formula & theory & bandgap of the input band structure (HSE06 with SOC) [eV] \\
\hline
wurtzstannite SnZnCu₂S₄ & r2SCAN's bands fitted to HSE06's (with spin-orbit coupling) & 1.22 \\